r2SCAN meta-GGA run on C14 Laves phase EuMg2 finished: unscreened plasma energy of free electrons = 2.40 eV, lowest plasmon = 10.13 eV, plasmonic quality −ε1/ε2 at 633 nm = 1.2, sunlight absorbed by an opaque piece = 30 %, daylight through a 10 nm film = 41 %, mean interband ε2 from 800 to 2500 nm = 47
HSE06 hybrid DFT run on ScAg4Al (No. 216) finished: lowest optical phonon at the zone centre (negative if imaginary) = -43.91 cm⁻¹
r2SCAN meta-GGA run on Zr2Co21B6 (Fm-3m), neutral Co vacancy, site 32f at 0.39 0.39 0.39, Co-rich finished: unrelaxed formation energy = 1.59 eV, change of net moment = -1.2 μB
r2SCAN+rVV10 run on body-centered cubic Nb(110) grown on cubic SiC2N4(110) finished: shortest distance across = 2.09 Å, interface dipole = 0.42 eV
r2SCAN meta-GGA run on ν-neodymium orthoborate (remark: 4f levels left out) finished: energy above hull = 6 meV/atom, density = 5.52 g/cm³
r2SCAN+rVV10 run on vanadium(V) oxyfluoride (VOF3) (No. 14) finished: energy above hull = 33 meV/atom, cohesive energy = 4.95 eV/atom, density = 3.50 g/cm³ [experiment: VOF3 (phase not stated): density 2.459 g/cm³ (293 K, pycnometry)]
r2SCAN+rVV10 run on orthorhombic Sr3GeO(010) grown on monoclinic BiVO4(010) finished: work of separation = 1.44 J/m², shortest distance across = 2.10 Å
r2SCAN with HSE06's shift run on Ge32Te24Se25S19 glass (remark: a learned potential made the glass) finished: refractive index at 1550 nm = 2.886